- CaPd₆Al₁₂ in R3̄m: r2SCAN absorption of a small sphere in water (400 to 700 nm) 11 μm²/μm³, absorption of a small sphere in water (700 to 1350 nm) 3.7 μm²/μm³
- pyrite-type PdN2 in Pa-3: r2SCAN absorption of a small sphere in water (400 to 700 nm) 19 μm²/μm³, absorption of a small sphere in water (700 to 1350 nm) 3.5 μm²/μm³